Sc₆Co₂Ir (space group No. 71) by DFT (r2SCAN) -> hull distance 56 meV per atom, crystal binding energy relative to isolated atoms 4.91 eV/atom, DOS at the Fermi level 0.74 per eV per atom, γ_band 15.75 mJ/(mol K²), density 5.73 g cm⁻³, formation energy with SOC -0.384 eV/atom
Hf2TiSb (space group P4/mmm) by PBEsol+DMFT -> coefficient of the T-linear term in the electronic heat capacity 18.336 mJ/(mol K²)
NiPd₄Cu₃ (space group No. 123) by DFT (r2SCAN) -> hull distance 13 meV per atom, crystal binding energy relative to isolated atoms 4.18 eV/atom, DOS at the Fermi level 0.42 per eV per atom, γ_band 7.92 mJ/(mol K²), density 10.59 g cm⁻³
Ta₆S (space group No. 2) by DFT (r2SCAN) -> lattice vibrational entropy at 50 K 26.6 J/(mol K), lattice vibrational entropy at 100 K 87.5 J/(mol K), lattice vibrational entropy at 200 K 182.7 J/(mol K), lattice vibrational entropy at 298 K 246.4 J/(mol K), lattice vibrational entropy at 600 K 364.7 J/(mol K), lattice vibrational entropy at 1000 K 452.9 J/(mol K)